Within HSE06 + spin-orbit coupling, n-type carriers in Sr₃Ga₂N₄ [No. 15] is found to have a peak thermoelectric power factor per relaxation time at 900 K for a thermopower magnitude of 100 μV/K or more of 10 ×10¹⁰ W/(m K² s). Within HSE, a K substitutional on Sn complexed with a K substitutional on Sn (K_Sn–K_Sn) in tetragonal SnO is found to have a net magnetic moment of the defect with charge -2 of 0 Bohr magnetons. antiperovskite Mn3PtN [Pm-3m] was studied in r²SCAN, where its unscreened intraband plasma energy equals 2.40 eV, its total solar absorptance of an opaque surface equals 47 %, its visible light transmission (VLT) through a 10 nm film equals 23 % and its avg. Im ε_inter for λ from 800 to 2500 nm equals 26. Sr₅In₂P₆ [No. 55] was studied in r²SCAN and r²SCAN+rVV10, where its static relative permittivity equals 16.0. Within r²SCAN, V12Zn3Si [Pmmm] is found to have a largest local spin moment inside an integration sphere of 1.23 Bohr magnetons and a stabilization energy of the best altermagnetic state over the best competing magnetic state of -12 meV per magnetic atom. FeCo₅Ga₂ [No. 166] was studied in r²SCAN, where its calculated density equals 8.84 g cm⁻³, its signed distance to the hull of all other phases (positive above) equals -3 meV per atom, its atomization energy per atom equals 4.42 eV atom⁻¹ and its electronic density of states at the Fermi level N(EF) equals 0.36 per eV per atom. Within r²SCAN, Fe₃NiPt₂ [No. 12] is found to have a site magnetic moment (max.) of 3.18 Bohr magnetons, a volume magnetization μ0M of 1.55 T, a magnitude of the spin polarisation P at the Fermi energy of 51 % and an energy change from FM to the most stable non-FM ordering of 48 meV per magnetic atom. Within r²SCAN+rVV10 with HSE06 band edges, the Ru (112̄0)–single-layer GaS interface (remark: this method failed a lab check: a barrier's change between two contacts, against spectra) is found to have a barrier height ΦBn of 0.896 eV and a barrier height ΦBp of 2.378 eV. Within r²SCAN+rVV10, Hg₃Cd₈MoTe₁₂ [No. 1] (remark: the magnetic order is undecided) is found to have a net magnetic moment μ of 0.00 μ_B/atom. Within r²SCAN+rVV10 with HSE06 band edges, SrMoO₄ (001) on top of cubic ZnS (100) is found to have a valence band offset ΔEv (positive if lower in ZnS) of -2.92 eV and a conduction band offset ΔEc (positive if lower in ZnS) of -1.15 eV. A F substitutional on O (F_O) in scheelite-type KTcO₄ (under the most favorable growth conditions for the defect) was studied in r²SCAN with HSE06 band edges, where its defect formation energy E^f for a mid-gap Fermi level equals 0.60 eV. Within r²SCAN, MgCoIn [No. 47] is found to have an incompressibility of 72 GPa. InCdBiBr₅Cl [No. 1] was studied in PET-OMAD-S (machine-learned potential), where its formation energy per atom equals -0.89 eV atom⁻¹. Within r²SCAN+rVV10, Y₆TeSe₅ [No. 12] is found to have a stiffness coefficient c11 of 126 GPa, a stiffness coefficient c12 of 48.9 GPa, a stiffness coefficient c13 of 65.9 GPa, a stiffness coefficient c22 of 128 GPa, a stiffness coefficient c23 of 66.3 GPa and a stiffness coefficient c33 of 108 GPa. Within HSE06 with spin-orbit coupling where it matters, averaged at 300 K, over all directions, CdZn₃Se₄ [No. 215] is found to have an avg. mh* at the HSE06 level of 0.72 m₀. Within r²SCAN, Pt₅Zn [No. 65] is found to have a volume-normalized absorption cross section of a small nanosphere in water (400–700 nm) of 12 μm²/μm³ and a volume-normalized absorption cross section of a small nanosphere in water (700–1350 nm) of 2.6 μm²/μm³. Within r²SCAN, NaEuP2O7 [P21/c] is found to have a formation energy per atom of -2.72 eV atom⁻¹. Within r²SCAN, LaNiGeSi₂ [No. 107] is found to have an EFG Vzz (Si) of 5.01 ×10²¹ V/m² and an asymmetry parameter η of the Si EFG tensor of 0.05. Within r²SCAN, Cu₇Ag [No. 123] is found to have a CIELAB lightness L* of 86, an a* value of 1, a CIELAB b* (+ yellow, − blue) of 7 and a C* of 7. Within AM05, TiV2N [P4/nmm] (remark: doubtful: it includes the strain energy of another functional's geometry) is found to have a formation energy per atom of -1.05 eV atom⁻¹. Sc2Co3Cu2Au2 [Fmm2] was studied in r²SCAN, where its net magnetic moment μ equals 0.40 μ_B/atom. Within r²SCAN, KCd(CO3)F [P-6c2] is found to have a root-mean-square displacement of K along one axis at 298 K of 0.141 Å, a root-mean-square displacement of Cd along one axis at 298 K of 0.109 Å, a root-mean-square displacement of C along one axis at 298 K of 0.108 Å, a root-mean-square displacement of O along one axis at 298 K of 0.137 Å and a root-mean-square displacement of F along one axis at 298 K of 0.203 Å. Within r²SCAN, Nb₂AuAl [No. 123] is found to have a formation energy per atom of -0.32 eV atom⁻¹. Within r²SCAN+U, Rb₃Co(NO₃)Cl₄ [No. 62] is found to have a ΔE_hull of 0.0 meV per atom and a calculated density of 2.91 g cm⁻³. Within rev-vdW-DF2, LiMoOCl2F3 [C2/m] is found to have a calculated density of 2.95 g cm⁻³ and a signed distance to the hull of all other phases (positive above) of 36 meV per atom. Within LAK, rock-salt RbH [Fm-3m] is found to have an a-axis lattice constant of 5.954 Å. Measurements on it find a = 6.04 Å (NaCl type (B1)). Within r²SCAN, IrSbTe [No. 198] is found to have an average static dielectric constant of 23.3, an average polar optical phonon energy ħω_po of 24 meV and a ⟨ħω_ph⟩ of 19 meV. C2H6MnO6P2 [P-1] was studied in r²SCAN+rVV10, where its stiffness coefficient c44 equals 16.7 GPa, its stiffness coefficient c55 equals 29.9 GPa, its stiffness coefficient c66 equals 31.9 GPa, its stiffness coefficient c14 equals -3.2 GPa, its stiffness coefficient c15 equals -6.2 GPa and its stiffness coefficient c16 equals -8.0 GPa. C₄H₅LiO₆ [No. 4] was studied in r²SCAN+rVV10, where its F_vib(50 K) equals 184 meV per atom, its F_vib(100 K) equals 183 meV per atom, its F_vib(200 K) equals 177 meV per atom, its F_vib(298 K) equals 167 meV per atom, its F_vib(600 K) equals 116 meV per atom and its F_vib(1000 K) equals 9 meV per atom. A Hf substitutional on Al complexed with a H interstitial (Hf_Al–Hᵢ) in θ-Al₂O₃ [No. 12] was studied in r²SCAN, where its metastable (2+/+) level relative to the valence band maximum equals 3.69 eV and its metastable (+/0) level relative to the valence band maximum equals 1.36 eV. Within r²SCAN+rVV10 with HSE06 band edges, Li₂CN₂ (101) on top of GaAs (110) is found to have a valence band offset ΔEv (positive if lower in GaAs) of -1.18 eV and a conduction band offset ΔEc (positive if lower in GaAs) of 2.44 eV. LaV₃O₉ [No. 11] (at a temperature of 300 K) was studied in r²SCAN, where its median mean free path (MFP) of heat-conducting phonons equals 7.3 nm, its median vg (heat carriers) equals 2.5 km s⁻¹ and its median lifetime of the phonons responsible for heat conduction equals 3.1 ps.